Simulation summary

## LaHPo in P6̄m2, No. 187, La vacancy (V_La)
r2SCAN with HSE06 band edges results
zero-phonon line energy E_ZPL for capture of an electron by the defect with charge +1: 1.59 eV
lattice relaxation energy for electron capture by the +1 charge state: 1.01 eV

## molybdic anhydride in Pna2₁, No. 33, Mo vacancy (V_Mo)
r2SCAN with HSE06 band edges results
remark: further charges may be stable
zero-phonon line energy E_ZPL for capture of an electron by the defect with charge 0: 1.54 eV
lattice relaxation energy for electron capture by the 0 charge state: 1.21 eV
average phonon energy ⟨ħω⟩ for electron trapping at a defect of charge 0: 77 meV
lower-bound estimate of the Huang–Rhys parameter S for electron trapping in charge state 0: 15.7
configuration-coordinate crossing-point barrier for electron capture by the 0 charge state: 0.02 eV